Calculated properties

With r2SCAN meta-GGA, we obtain for V12Au3Al in Pmmm a computed band-gap energy of 0.00 eV. Calculations on YHfZr2P4 in P2/m with r2SCAN meta-GGA yield an unscreened Drude plasma frequency ħω_p of 5.11 eV, a lowest bare plasma energy over all polarisations of 4.92 eV, a lowest plasmon energy ħω_pl of 18.42 eV, an αs (opaque sample) of 46 %, a fraction of daylight transmitted by a 10-nm-thick film of 46 % and a width of the hyperbolic frequency range of 0.00 eV.